r²SCAN+U gives MoSbO5 in P2_1/c a formation energy relative to the convex hull of 89 meV per atom, a crystal density of 5.64 g/cm3 and a ΔH_f (incl. SOC) of -1.675 eV atom⁻¹.
r²SCAN+rVV10 gives C16H10Br2F4N2 in P-1 a formation energy relative to the convex hull of 338 meV per atom, a cohesive energy of 5.01 eV atom⁻¹ and a crystal density of 2.00 g/cm3.
r²SCAN+rVV10 predicts that Ag5PtCl12 in P-1 has a formation energy relative to the convex hull of 12 meV per atom, a cohesive energy of 2.73 eV atom⁻¹, a crystal density of 4.70 g/cm3 and a ΔH_f (incl. SOC) of -0.638 eV atom⁻¹.
r²SCAN+rVV10 gives RbNdSnBr6 in P312 (remark: 4f levels left out) a formation energy relative to the convex hull of 64 meV per atom, a crystal density of 3.91 g/cm3 and a ΔH_f (incl. SOC) of -1.646 eV atom⁻¹.
DFT (r2SCAN) predicts that La2ThTaO6Cl3 in Pm has a formation energy relative to the convex hull of 0.0 meV per atom, a cohesive energy of 6.77 eV atom⁻¹, a crystal density of 7.08 g/cm3 and a ΔH_f (incl. SOC) of -3.484 eV atom⁻¹.
DFT (r2SCAN) predicts that UP2O8Cl in C2/m has a formation energy relative to the convex hull of 58 meV per atom, a cohesive energy of 5.37 eV atom⁻¹, a crystal density of 3.75 g/cm3 and a ΔH_f (incl. SOC) of -2.367 eV atom⁻¹.
DFT (r2SCAN) predicts that Li14P2O3N6 in P-3 has a formation energy relative to the convex hull of 0.0 meV per atom, a cohesive energy of 3.93 eV atom⁻¹ and a crystal density of 2.21 g/cm3.
r²SCAN+rVV10 predicts that TlInP2S6 in P-1 has a formation energy relative to the convex hull of 0.0 meV per atom, a cohesive energy of 3.56 eV atom⁻¹, a crystal density of 4.03 g/cm3 and a ΔH_f (incl. SOC) of -0.490 eV atom⁻¹.
r²SCAN+rVV10 gives Cs3Ca2I7 in I4/mmm a formation energy relative to the convex hull of 25 meV per atom, a cohesive energy of 3.24 eV atom⁻¹, a crystal density of 3.95 g/cm3 and a ΔH_f (incl. SOC) of -1.808 eV atom⁻¹.
r²SCAN+rVV10 predicts that Cs2AuF in Pnma has a formation energy relative to the convex hull of 61 meV per atom, a cohesive energy of 3.12 eV atom⁻¹, a crystal density of 5.85 g/cm3 and a ΔH_f (incl. SOC) of -1.526 eV atom⁻¹.
r²SCAN+rVV10 gives C14H14CoO7 in C2/c a formation energy relative to the convex hull of 128 meV per atom, a cohesive energy of 5.09 eV atom⁻¹ and a crystal density of 1.81 g/cm3.
DFT (r2SCAN) predicts that K2BaCeF8 in I-4m2 has a formation energy relative to the convex hull of 3 meV per atom, a cohesive energy of 5.01 eV atom⁻¹ and a crystal density of 4.02 g/cm3.